Computed values

compound, space group, functional, zz component of the Li electric-field-gradient tensor in its principal axis system [×10²¹ V/m²], Li-site field-gradient asymmetry parameter, unsigned quadrupole coupling constant (QCC) of Li [MHz], highest pure quadrupole resonance frequency of lithium [MHz]
LiH2C5O4, "P-1, no. 2", r2SCAN meta-GGA, 0.033, 0.77, 0.032, 0.018